Calculated properties

We ran DFT-r2SCAN on In4S5Te [C2/m] and found that its lowest optical phonon at the zone centre (negative if imaginary) is 26.16 cm⁻¹.
When Br6 Na1 O2 U2 [Immm] is calculated with r2SCAN+rVV10, the energy above hull is 23 meV/atom, the cohesive energy is 4.63 eV/atom, the density is 5.30 g/cm³ and the formation energy with spin-orbit coupling is -2.123 eV/atom.
We ran DFT-PBEsol on Al4 Pd5 Y1 [P4/mmm] (-0.75% strain applied along the [100] axis) and found that its volume is 15.2 Å³/atom.
We ran DFT-r2SCAN on C1 Ge2 La2 Ni2 [C2/m] and found that its states at the Fermi level per eV per atom of its element (La 5d) is 0.59, its states at the Fermi level per eV per atom of its element (La 4f) is 0.11, its states at the Fermi level per eV per atom of its element (Ni 3d) is 0.67, its states at the Fermi level per eV per atom of its element (Ge 4s) is 0.030, its states at the Fermi level per eV per atom of its element (Ge 4p) is 0.36 and its states at the Fermi level per eV per atom of its element (C 2p) is 0.58.
When MgCo3O6 [C2/m] is calculated with DFT-r2SCAN, the shear modulus is 85 GPa and the Young's modulus is 214 GPa.
We ran DFT-r2SCAN on Ba1 Cu1 O7 Te2 [Ama2] (calculated at 300 K) and found that its lattice thermal conductivity within one 100 nm grain (a) is 4.9 W/(m K), its lattice thermal conductivity within one 100 nm grain (b) is 1.1 W/(m K) and its lattice thermal conductivity within one 100 nm grain (c) is 3.2 W/(m K).
When Ga2 Ni1 Pd1 [P2_1] is calculated with DFT-r2SCAN, the formation energy is -0.49 eV/atom.
When C7H12ClNO3S [P-1] is calculated with r2SCAN+rVV10, the distance to the next valence band is 0.00 eV.
When Na2USnCl8 [P2/m] is calculated with r2SCAN+U, the electrons per atom (filled shells, Cl 3p) is 5.4 and the band centre from the valence band top (filled shells, Cl 3p) is -2.83 eV.
We ran DFT-r2SCAN on AgBi4F13 [I-4] and found that its strongest infrared line is 93 cm-1, its strongest infrared line's intensity is 1252 km/mol, its total infrared intensity is 6550 km/mol and its highest polar longitudinal frequency is 458 cm-1.
We ran PET-OMat-S (machine-learned potential) on Ag2 Al4 Cu3 Ti1 [Cm] and found that its shear modulus (Hill average) is 27.91 GPa, its Young's modulus (Hill average) is 76.54 GPa, its Poisson's ratio (Hill average) is 0.371, its longitudinal speed of sound in a polycrystal is 4.761 km/s, its transverse speed of sound in a polycrystal is 2.154 km/s and its elastic Debye temperature is 289.9 K.
When La1 N2 O1 W1 [P2_1/c] is calculated with DFT-r2SCAN, the formation energy is -1.84 eV/atom.